Within r2SCAN+rVV10, C8H22Al2F2N2O8P2 in P-1, No. 2 is found to have a bulk over shear modulus of 2.26, a longitudinal sound speed of 4.34 km/s, a transverse sound speed of 2.29 km/s, a mean sound speed of 2.56 km/s, a Debye temperature of 365 K and a minimum lattice thermal conductivity of 1.1 W/(m K).
Within r2SCAN, VCrAlC in P-3m1, No. 164 (remark: metallic, and in good metals electrons carry most of the heat) is found to have a bulk over shear modulus of 1.24, a longitudinal sound speed of 8.13 km/s, a transverse sound speed of 5.06 km/s, a mean sound speed of 5.58 km/s, a Debye temperature of 734 K and a minimum lattice thermal conductivity of 2.0 W/(m K).
Within r2SCAN, C15 TmIr2 (remark: metallic, and in good metals electrons carry most of the heat) is found to have a bulk over shear modulus of 2.31, a longitudinal sound speed of 4.48 km/s, a transverse sound speed of 2.35 km/s, a mean sound speed of 2.63 km/s, a Debye temperature of 302 K and a minimum lattice thermal conductivity of 0.76 W/(m K).
La3ZnAl3Ge2 in P-62m, No. 189 was studied in r2SCAN (remark: metallic, and in good metals electrons carry most of the heat), where its bulk over shear modulus equals 2.70, its longitudinal sound speed equals 4.31 km/s, its transverse sound speed equals 2.15 km/s, its mean sound speed equals 2.41 km/s, its Debye temperature equals 252 K and its minimum lattice thermal conductivity equals 0.59 W/(m K).